DFT results

- CaBe2N2 [I4/mcm], gap: G0W0, wavelength: 1310, height: 262: MPB, on r²SCAN with the gap of G₀W₀@r²SCAN minimum pitch between two waveguides at 1310 nm 1974 nm